Computed values

Formula & Case & Method & Remark & Result & lab value \\
\hline
YOF (0001) (R-3m) covered by Yb (111) (Fm-3m) & - & r²SCAN+rVV10 with HSE06 band edges & this method failed a lab check: a barrier's change between two metals on one substrate & electron barrier 1.13 eV; hole barrier 5.53 eV & - \\
W(110) on In2O3(0001) (corundum structure) & - & r²SCAN+rVV10 with HSE06 band edges & - & electron barrier -1.15 eV & - \\
Sc5Sn3 on ZnO(0001) & - & r²SCAN with HSE06 band edges & this method failed its lab check & electron barrier 0.02 eV; hole barrier 2.47 eV & - \\
V$_{2}$Se$_{9}$ (110) (C2/c) covered by PdCoO$_{2}$ (01-12) (R-3m) & - & r²SCAN+rVV10 with HSE06 band edges & this method failed a lab check: a barrier's change between two metals on one substrate & electron barrier 0.85 eV; hole barrier 0.69 eV & - \\
NdScO$_{3}$ (001) (Pnma) covered by ScSe (100) (Fm-3m) & - & r²SCAN+rVV10 with HSE06 band edges & this method failed a lab check: a barrier's change between two metals on one substrate; 4f levels left out & electron barrier 2.28 eV; hole barrier 3.84 eV & - \\
AlN (10-10) with a Ru$_{2}$P overlayer & - & r²SCAN with HSE06 band edges & this method failed its lab check & electron barrier 2.27 eV; hole barrier 3.34 eV & - \\
CuPd (110)/ZnGa$_{2}$O$_{4}$ (001) (spinel type) interface & - & r²SCAN+rVV10 with HSE06 band edges & - & electron barrier 1.36 eV & - \\
Pm-3m Ni3Si(100) on I-42m Cu2ZnGeS4(001) & - & r²SCAN+rVV10 with HSE06 band edges & this method failed a lab check: a barrier's change between two metals on one substrate & electron barrier 1.02 eV; hole barrier 0.637 eV & - \\
Si (001) with a VZn$_{3}$ overlayer & - & r²SCAN with HSE06 band edges & this method failed its lab check & electron barrier 0.28 eV; hole barrier 0.84 eV & - \\
Sb (0001)/HfO$_{2}$ (110) (polar orthorhombic hafnia structure) interface & - & r²SCAN+rVV10 with HSE06 band edges & - & electron barrier 3.43 eV & - \\
Y in place of Ni at the interface of NiSi0.5Ge0.5(010) on Si0.5Ge0.5(001) & 1.62×10¹⁴ per cm² & hybrid DFT (HSE06) & another sort of site lies lower; a lone dopant may differ; an idealized interface; the same calculation in r2SCAN failed its lab check & electron barrier 0.52 eV; hole barrier 0.40 eV & - \\
Cu (111)/Hf-terminated SrHfO$_{3}$ (010) (orthorhombic perovskite type) interface & - & r²SCAN+rVV10 with HSE06 band edges & - & electron barrier 2.67 eV & - \\
PbO (100) (Pbcm) covered by Pt (111) (Fm-3m) & - & r²SCAN+rVV10 with HSE06 band edges & this method failed a lab check: a barrier's change between two metals on one substrate & electron barrier 1.17 eV; hole barrier 1.73 eV & Pt on PbO: Schottky barrier for electrons = 0.95 eV (300 K) \\
Cs$_{2}$S$_{3}$ (010) (Cmc2$_{1}$) covered by CoS$_{2}$ (100) (Pa-3) & - & r²SCAN+rVV10 with HSE06 band edges & this method failed a lab check: a barrier's change between two metals on one substrate & electron barrier 1.68 eV; hole barrier 0.73 eV & - \\
Re(0001) on HfO2(110) (polar orthorhombic hafnia structure) & - & r²SCAN+rVV10 with HSE06 band edges & - & electron barrier 2.30 eV & - \\
ScN (100) (Fm-3m) covered by ScS (100) (Fm-3m) & - & r²SCAN+rVV10 with HSE06 band edges & this method failed a lab check: a barrier's change between two metals on one substrate & electron barrier -0.12 eV; hole barrier 1.04 eV & - \\